DFT results

CuAu4Zn3 [I4/mmm] | r²SCAN | density: 14.2 g/cm³
Ca<sub>3</sub>Al<sub>2</sub>Ge<sub>3</sub>O<sub>12</sub> garnet | r²SCAN | density: 4.36 g/cm³ | energy above competing phases: -53 meV/atom | cohesive energy: 5.74 eV/atom; vs experimental value: density = 4.37 g/cm³ (garnet, powder, buoyancy in n-octane)
SrPd<sub>3</sub>Al<sub>2</sub> [P6/mmm] | r²SCAN | density: 6.91 g/cm³ | energy above competing phases: -26 meV/atom | cohesive energy: 4.40 eV/atom | states at Fermi level: 0.22 per eV per atom
Mo<sub>3</sub>Zn<sub>2</sub>AlN [Fd-3m] | r²SCAN | density: 8.51 g/cm³ | cohesive energy: 4.32 eV/atom | states at Fermi level: 0.186 per eV per atom
La<sub>3</sub>Si<sub>2</sub>O [C2/c] | r²SCAN | density: 5.35 g/cm³ | energy above competing phases: 84 meV/atom | cohesive energy: 5.50 eV/atom | states at Fermi level: 0.55 per eV per atom
CSi<sub>5</sub> [R32] | r²SCAN | density: 2.592 g/cm³ | mean distance to the nearest neighbour: 2.042 Å | lattice constant a: 6.183 Å | lattice constant c: 17.70 Å | mean distance from the C site to its 4 nearest neighbours: 1.922 Å
YPb<sub>3</sub> [Pm-3m] | r²SCAN (remark: elastically unstable) | density: 10.3 g/cm³
amorphous Ge41As20Te39 | r²SCAN+rVV10 (remark: a learned potential made the glass) | density: 5.33 g/cm³
AgMnO<sub>4</sub> [I4<sub>1</sub>/a] | r²SCAN | density: 5.13 g/cm³ | energy above competing phases: 106 meV/atom | cohesive energy: 3.85 eV/atom; vs experimental value: AgMnO4 (monoclinic, P21/c): density = 4.49 g/cm³
PdScTe<sub>3</sub> [C2/m] | r²SCAN+rVV10 | density: 6.80 g/cm³ | energy above competing phases: 70 meV/atom | cohesive energy: 4.06 eV/atom | states at Fermi level: 0.42 per eV per atom
VFe<sub>5</sub>C<sub>2</sub> [P2<sub>1</sub>] | r²SCAN (remark: doubtful) | density: 7.428 g/cm³ | mean distance to the nearest neighbour: 2.029 Å | lattice constant a: 4.583 Å | lattice constant b: 6.619 Å | lattice constant c: 5.221 Å | β of the conventional cell: 90.42 °
Co2Ge3 [P-3m1], no spin | r²SCAN | density: 8.22 g/cm³ | cohesive energy: 4.16 eV/atom | states at Fermi level: 0.552 per eV per atom
VIrB [Pnma] | PBEsol | density: 12.67 g/cm³ | energy above competing phases: 205 meV/atom | states at Fermi level: 0.73 per eV per atom
Mn2SiO4 [Pnma] | r²SCAN+U+rVV10 | density: 4.16 g/cm³ | energy above competing phases: -26 meV/atom; vs experimental value: density = 4.128 g/cm³ (olivine, 298 K, X-ray)
Sc2Pt [Pnma] | r²SCAN | density: 7.75 g/cm³ | energy above competing phases: -56 meV/atom | cohesive energy: 5.63 eV/atom | states at Fermi level: 0.96 per eV per atom
CaLa<sub>2</sub>SiO<sub>6</sub> [R-3] | HSE06 | density: 5.946 g/cm³ | mean distance to the nearest neighbour: 1.969 Å | lattice constant a: 5.667 Å | lattice constant c: 13.31 Å | mean distance from the Si site to its 6 nearest neighbours: 1.804 Å